Task: estimate the DFT-r2SCAN result for NaPd2Zn3 (P6/mmm).
Answer: unit cell volume 102.3 Å³ and number of formula units Z 1

Q: What does DFT-r2SCAN give for BaSbTeO6 (P312)?
A: The volume of the conventional unit cell is 147.9 Å³, the number of atoms in the cell is 9 and the volume per atom is 16.43 Å³.

Task: estimate the DFT-r2SCAN result for Hg4Cd3Se2Te5 (R3m).
Answer: unit cell volume (hexagonal axes, Z = 3) 1413 Å³

Q: What does DFT-r2SCAN give for Ba3Hf5O13 (I-4m2)?
A: The conventional cell volume (Z = 2) is 600.6 Å³.

Task: estimate the DFT-PBEsol result for AlB2-type ZrB2 (P6/mmm).
Answer: cell volume V 30.27 Å³ and number of atoms in the cell 3

Q: What does DFT-HSE06 give for Ga4GeSb2Te (I-42m)?
A: The unit cell volume is 446.0 Å³ and the number of formula units Z is 2.

Q: What does DFT-r2SCAN give for KSrB5O9 (P2_1/c)?
A: The unit cell volume is 755.8 Å³ and the number of formula units Z is 4.

Q: What does DFT-HSE06 give for Ni2AuIn4 (R-3m)?
A: The cell volume (hexagonal axes) is 415.0 Å³, the number of atoms in the cell is 21 and the volume per atom is 19.76 Å³.

Q: What does DFT-HSE06 give for CaCu16Cd7Si8S32 (Cm)?
A: The unit cell volume is 2510 Å³, the number of atoms in the cell is 128 and the volume per atom is 19.61 Å³.

Q: What does GFN1-xTB (tight binding) give for Ga2AlAs3 (P3m1)?
A: The unit cell volume (Z = 1) is 139.3 Å³.

Task: estimate the DFT (LDA) result for fcc Ca (Fm-3m).
Answer: volume of the unit cell 152.0 Å³ and number of atoms in the cell 4

Task: estimate the DFT-PBEsol result for TaSiC2 (R3m).
Answer: volume of the conventional unit cell (hexagonal axes, 12 atoms) 146.0 Å³

Q: What does DFT-r2SCAN give for KSi (I-43m)?
A: The volume of the unit cell is 883.5 Å³, the number of formula units Z is 8 and the volume per atom is 55.22 Å³.

Q: What does r2SCAN+rVV10 give for Bi2MgTiO6 (R3)?
A: The conventional cell volume (hexagonal axes, 30 atoms) is 371.4 Å³ and the volume per atom is 12.38 Å³.

Q: What does DFT-r2SCAN give for K3F2Br (Immm)?
A: The unit cell volume (12 atoms) is 302.5 Å³ and the volume per atom is 25.21 Å³.

Task: estimate the HSE06+D3 result for Nb4O5I10 (P2).
Answer: volume of the conventional unit cell (Z = 1) 552.1 Å³

Task: estimate the DFT-PBE result for Ti5Cr2Cu21 (P-3m1).
Answer: unit cell volume 372.1 Å³ and number of formula units Z 1

Q: What does DFT-PBE give for CuAu-ordered AlGaAs2?
A: The unit cell volume is 94.66 Å³ and the number of formula units Z is 1.

Task: estimate the SevenNet-0 (machine-learned potential) result for rock-salt GaAs (Fm-3m).
Answer: unit cell volume 153.7 Å³ and number of atoms in the cell 8

Task: estimate the PBE+rVV10L result for B2 ScAg (Pm-3m).
Answer: unit-cell volume (Z = 1) 40.02 Å³

Task: estimate the DFT-r2SCAN result for Fr2AgAlF6 (Fm-3m).
Answer: volume of the unit cell (Z = 4) 684.4 Å³ and volume per atom 17.11 Å³

Q: What does DFT-r2SCAN give for TiTaGe (I4/mmm)?
A: The unit cell volume is 204.2 Å³, the number of atoms in the cell is 12 and the volume per atom is 17.02 Å³.

Q: What does MACE-MPA-0 (machine-learned potential) give for PbH2CdO2Cl2 (P3m1)?
A: The unit cell volume (Z = 1) is 142.7 Å³.

Task: estimate the HSE12 result for L10 AuCu (P4/mmm).
Answer: volume of the unit cell 29.66 Å³ and number of formula units Z 1